According to r2SCAN+U, triclinic CuVF8 [P-1] (element: Li) has an average Li insertion potential of 5.45 V and a theoretical specific capacity for lithium insertion of 98 mAh/g.